DFT results

DFT-r2SCAN predicts that Ag1 O9 P3 [C222₁] (at 300 K) has a κL of 1.7 W/(m K), a lattice thermal conductivity κ_pure of isotopically pure material of 1.7 W/(m K), a κ_lat (grain size 100 nm) of 1.4 W/(m K), a lattice contribution to the thermal diffusivity of 0.77 mm²/s and a constant-volume volumetric heat capacity ρc_v of 2.19 MJ/(m³ K).
DFT-r2SCAN gives Ag1 Hg2 Pd3 [Cmmm] an ε2^inter(0.5 eV) of 43, an ε2^inter(0.75 eV) of 20, an ε2^inter(1 eV) of 13, an ε2^inter(1.25 eV) of 18, an ε2^inter(1.5 eV) of 18 and an ε2^inter(2 eV) of 14.